Computed values

- Pt3TeO8 (No. 186): DFT (r2SCAN) bulk over shear modulus 2.90, longitudinal sound speed 3.72 km/s, transverse sound speed 1.81 km/s, mean sound speed 2.03 km/s, Debye temperature 259 K, minimum lattice thermal conductivity 0.75 W/(m K)
- Na2Cu(NO3)4 (No. 14): DFT (r2SCAN) bulk over shear modulus 2.13, longitudinal sound speed 4.00 km/s, transverse sound speed 2.15 km/s, mean sound speed 2.40 km/s, Debye temperature 307 K, minimum lattice thermal conductivity 0.85 W/(m K)
- Ca5MgNi4 (No. 12): DFT (r2SCAN) (remark: metallic, and in good metals electrons carry most of the heat) bulk over shear modulus 2.29, longitudinal sound speed 4.05 km/s, transverse sound speed 2.13 km/s, mean sound speed 2.38 km/s, Debye temperature 242 K, minimum lattice thermal conductivity 0.54 W/(m K)
- vacancy-ordered double perovskite Rb2TeCl6 (Fm-3m): r2SCAN+rVV10 bulk over shear modulus 1.88, longitudinal sound speed 3.07 km/s, transverse sound speed 1.71 km/s, mean sound speed 1.90 km/s, Debye temperature 184 K, minimum lattice thermal conductivity 0.38 W/(m K)
- SbAsSe3 (No. 62): r2SCAN+rVV10 bulk over shear modulus 1.90, longitudinal sound speed 3.12 km/s, transverse sound speed 1.73 km/s, mean sound speed 1.93 km/s, Debye temperature 194 K, minimum lattice thermal conductivity 0.42 W/(m K)
- Ti6ZnBi (No. 200): DFT (r2SCAN) (remark: metallic, and in good metals electrons carry most of the heat) bulk over shear modulus 2.00, longitudinal sound speed 5.08 km/s, transverse sound speed 2.78 km/s, mean sound speed 3.10 km/s, Debye temperature 355 K, minimum lattice thermal conductivity 0.88 W/(m K)
- SrAgScSe3 (No. 12): DFT (r2SCAN) bulk over shear modulus 2.17, longitudinal sound speed 4.17 km/s, transverse sound speed 2.23 km/s, mean sound speed 2.49 km/s, Debye temperature 254 K, minimum lattice thermal conductivity 0.57 W/(m K)
- KNaNbOF5 (No. 33): DFT (r2SCAN) bulk over shear modulus 1.93, longitudinal sound speed 4.03 km/s, transverse sound speed 2.23 km/s, mean sound speed 2.49 km/s, Debye temperature 295 K, minimum lattice thermal conductivity 0.75 W/(m K)
- Ba3Pd2Cu2 (No. 12): DFT (r2SCAN) (remark: metallic, and in good metals electrons carry most of the heat) bulk over shear modulus 2.15, longitudinal sound speed 2.97 km/s, transverse sound speed 1.59 km/s, mean sound speed 1.78 km/s, Debye temperature 174 K, minimum lattice thermal conductivity 0.37 W/(m K)
- C6H12N2O7P2 (P-1): r2SCAN+rVV10 bulk over shear modulus 2.49, longitudinal sound speed 4.91 km/s, transverse sound speed 2.51 km/s, mean sound speed 2.82 km/s, Debye temperature 403 K, minimum lattice thermal conductivity 1.3 W/(m K)
- V12AuGa3 (No. 47): DFT (r2SCAN) (remark: metallic, and in good metals electrons carry most of the heat) bulk over shear modulus 1.83, longitudinal sound speed 5.66 km/s, transverse sound speed 3.18 km/s, mean sound speed 3.54 km/s, Debye temperature 437 K, minimum lattice thermal conductivity 1.2 W/(m K)
- Ca2FeReO6 (P21/c): r2SCAN+U bulk over shear modulus 2.20, longitudinal sound speed 6.29 km/s, transverse sound speed 3.35 km/s, mean sound speed 3.74 km/s, Debye temperature 491 K, minimum lattice thermal conductivity 1.4 W/(m K)
- HfZrTi (No. 194): DFT (r2SCAN) (remark: metallic, and in good metals electrons carry most of the heat) bulk over shear modulus 1.59, longitudinal sound speed 4.56 km/s, transverse sound speed 2.67 km/s, mean sound speed 2.96 km/s, Debye temperature 320 K, minimum lattice thermal conductivity 0.73 W/(m K)
- Y5Ru (No. 12): DFT (r2SCAN) (remark: metallic, and in good metals electrons carry most of the heat) bulk over shear modulus 1.76, longitudinal sound speed 4.03 km/s, transverse sound speed 2.29 km/s, mean sound speed 2.55 km/s, Debye temperature 247 K, minimum lattice thermal conductivity 0.51 W/(m K)
- Ti8C3P2N3 (No. 164): DFT (r2SCAN) (remark: metallic, and in good metals electrons carry most of the heat) bulk over shear modulus 1.43, longitudinal sound speed 9.60 km/s, transverse sound speed 5.77 km/s, mean sound speed 6.39 km/s, Debye temperature 854 K, minimum lattice thermal conductivity 2.4 W/(m K)
- 6H-perovskite Ba3ZrIr2O9: DFT (r2SCAN) bulk over shear modulus 2.11, longitudinal sound speed 5.53 km/s, transverse sound speed 2.98 km/s, mean sound speed 3.33 km/s, Debye temperature 411 K, minimum lattice thermal conductivity 1.1 W/(m K)